Q: What does hybrid DFT (HSE06) give for CuAgZnSiSe$_{2}$Te$_{2}$ [C2, monoclinic]?
A: The average nearest-neighbor distance around Cu (CN = 4) is 2.517 angstrom and the average nearest-neighbor distance around Ag (CN = 4) is 2.688 angstrom.